formula	space group	method	isochoric heat capacity (50 K) [J/(mol K)]	isochoric heat capacity (100 K) [J/(mol K)]	isochoric heat capacity (200 K) [J/(mol K)]	isochoric heat capacity (298 K) [J/(mol K)]	isochoric heat capacity (600 K) [J/(mol K)]	isochoric heat capacity (1000 K) [J/(mol K)]	measured
SnSe₃	P2₁/m	r2SCAN+rVV10	52.4	79.2	92.8	96.4	98.8	99.6	-
Ba₂NiIrO₆	Fm-3m	r2SCAN+U	40	100	171	204	236	244	-
Zn₂MnS₃	Cc	DFT-r2SCAN	36.0	77.4	121.2	135.6	145.8	148.2	-
BaSrMgSbP	Cmc2₁	r2SCAN+rVV10	47.0	87.0	112.0	118.5	123.0	124.0	-
NaLi₂AcBi₂	P-3m1	r2SCAN+rVV10	63.0	100.8	131.4	140.4	147.0	148.8	-
BaGaPO	P3m1	DFT-r2SCAN	26.4	52.0	78.4	88.4	96.8	98.8	-
YBO₃	P-1	DFT-r2SCAN	10.0	33.0	63.5	81.0	106.0	117.0	-
Ruddlesden-Popper Sr₂TiO₄	I4/mmm	DFT-r2SCAN	25.2	68.6	119.7	143.5	165.2	170.8	heat capacity = 34.34 cal/(mol K) (298 K)
FePO4·2H2O	P21/c	r2SCAN+U	19	59	121	162	223	253	FePO4(H2O)2 (amorphous): heat capacity = 189.41 J/(mol K) (298 K)
Cs₄CaNi₃F₁₂	R-3m	r2SCAN+U	128	264	398	446	484	494	-
LaBi₃S₆	P2₁/m	r2SCAN+rVV10	86	163	220	235	246	248	-
V4Co5As5	I-4	DFT-r2SCAN	39	150	272	311	339	346	-
SrAg₂P₄O₁₂	P4/nbm	DFT-r2SCAN	76	154	255	317	410	446	-
CsCr₅S₈	C2/m	DFT-r2SCAN	53	154	270	309	339	346	-
AgCrTiS₄	I2₁2₁2₁	DFT-r2SCAN	37.8	87.5	140.0	156.8	170.1	172.9	-
Ba7Zr(BO3)6	R-3	DFT-r2SCAN	147	307	467	557	698	755	-